First-principles data

AlB2 (P6/mmm, No. 191), +2.4% shear strain between [11-20] and [1-100] by r²SCAN -> density of states within about 0.2 eV of the Fermi level 0.116 states/eV per atom, energy relative to the unstrained cell 3.925 meV/atom, shear stress 6.149 GPa
(100) YNi2Al2 surface (I4/mmm, No. 139), 5.9 Å film by r²SCAN -> density of states within about 0.2 eV of the Fermi level 0.612 states/eV per atom
(100) Ru2Rh3Pt4 surface (C2/m, No. 12), 21.8 Å film by r²SCAN+SOC -> density of states within about 0.2 eV of the Fermi level 1.311 states/eV per atom
(0001) Sr3IrN3 surface (P63/m, No. 176), 13.1 Å film by r²SCAN -> density of states within about 0.2 eV of the Fermi level 0.811 states/eV per atom